DFT results

tetragonal MoPd6Au (space group P4/mmm) by DFT (r2SCAN) => theoretical band gap in the presence of spin-orbit coupling 0.00 eV
Hf3Pd4Sb4 (space group Pm) by hybrid DFT (HSE06) => theoretical band gap in the presence of spin-orbit coupling 0.00 eV
monoclinic LaIrAl11 (space group C2/m) by DFT (r2SCAN) => theoretical band gap in the presence of spin-orbit coupling 0.00 eV
Sc5Pt6Sn (space group Immm) by DFT (r2SCAN) => theoretical band gap in the presence of spin-orbit coupling 0.00 eV
tetragonal La5AuTe4 (space group I4/m) by hybrid DFT (HSE06) => theoretical band gap in the presence of spin-orbit coupling 0.00 eV
tetragonal Ti3TaIr2 (space group P4/mmm) by DFT (r2SCAN) => theoretical band gap in the presence of spin-orbit coupling 0.00 eV
tetragonal Ti2WRu (space group P4/mmm) by DFT (r2SCAN) => theoretical band gap in the presence of spin-orbit coupling 0.00 eV
Ca3Mg2Au3 (space group P63/mcm) by DFT (r2SCAN) => theoretical band gap in the presence of spin-orbit coupling 0.00 eV
trigonal Ir2Ga2Si (space group P-3m1) by DFT (r2SCAN) => theoretical band gap in the presence of spin-orbit coupling 0.00 eV
monoclinic K2U2TiS6 (space group C2/m) by r2SCAN+rVV10 => theoretical band gap in the presence of spin-orbit coupling 0.00 eV
La2Pd5Au12 (space group R-3m) by DFT (r2SCAN) => theoretical band gap in the presence of spin-orbit coupling 0.00 eV
hexagonal Y3Rh9Sn3P2 (space group P-62m) by hybrid DFT (HSE06) => theoretical band gap in the presence of spin-orbit coupling 0.00 eV
ZnSiAs1.781P0.219 (space group I-42d), random alloy by hybrid DFT (HSE06) => theoretical band gap in the presence of spin-orbit coupling 1.71 eV, theoretical bandgap bowing coefficient b 0.30 eV
rhombohedral CaPt6Ga12 (space group R-3m) by DFT (r2SCAN) => theoretical band gap in the presence of spin-orbit coupling 0.00 eV
tetragonal Sc3TaPt12 (space group P4/mmm) by DFT (r2SCAN) => theoretical band gap in the presence of spin-orbit coupling 0.00 eV
rhombohedral SrRhIr2Ga4 (space group R-3m) by DFT (r2SCAN) => theoretical band gap in the presence of spin-orbit coupling 0.00 eV
monoclinic Na3LiSb2S6 (space group C2/m) by hybrid DFT (HSE06) => theoretical band gap in the presence of spin-orbit coupling 0.00 eV
Th2OsZn (space group P21/m) by DFT (r2SCAN) => theoretical band gap in the presence of spin-orbit coupling 0.00 eV
orthorhombic AcPd4Al (space group Cmmm) by DFT (r2SCAN) => theoretical band gap in the presence of spin-orbit coupling 0.00 eV
MgPd12Pt3 (space group P4/mmm) by DFT (r2SCAN) => theoretical band gap in the presence of spin-orbit coupling 0.00 eV
Mg0.114Cd0.886Se (space group F-43m), disordered solid solution by hybrid DFT (HSE06) => theoretical band gap in the presence of spin-orbit coupling 1.61 eV, theoretical bandgap bowing coefficient b 0.34 eV
tetragonal CaRu2Sb2 (space group I4/mmm) by hybrid DFT (HSE06) => theoretical band gap in the presence of spin-orbit coupling 0.00 eV
VCrIr6 (space group P-6m2) by DFT (r2SCAN) => theoretical band gap in the presence of spin-orbit coupling 0.00 eV
orthorhombic Ba4AgTe3 (space group Pmmm) by r2SCAN+rVV10 => theoretical band gap in the presence of spin-orbit coupling 0.00 eV
Sc2Pt2Zn3 (space group C2/m) by DFT (r2SCAN) => theoretical band gap in the presence of spin-orbit coupling 0.00 eV
tetragonal UAs2 (space group P4/nmm) by DFT (r2SCAN) => theoretical band gap in the presence of spin-orbit coupling 0.00 eV [lab value: band gap 0 eV (a metal, no gap)]
tetragonal RhHf2N2 (space group I4/mmm) by DFT (r2SCAN) => theoretical band gap in the presence of spin-orbit coupling 0.00 eV
Ba5PdAu2O (space group Cmc21) by DFT (r2SCAN) => theoretical band gap in the presence of spin-orbit coupling 0.00 eV
tetragonal Ca2AgSn2 (space group P4/mbm) by DFT (r2SCAN) => theoretical band gap in the presence of spin-orbit coupling 0.00 eV
La4SnAs2S (space group P2/m) by hybrid DFT (HSE06) => theoretical band gap in the presence of spin-orbit coupling 0.00 eV
orthorhombic Sr3HgIn (space group Cmcm) by DFT (r2SCAN) => theoretical band gap in the presence of spin-orbit coupling 0.00 eV
Zr0.9Ti0.1S3 (space group P2_1/m), disordered solid solution by hybrid DFT (HSE06) => theoretical band gap in the presence of spin-orbit coupling 1.90 eV, theoretical minimum direct energy gap 1.94 eV, theoretical bandgap bowing coefficient b 0.12 eV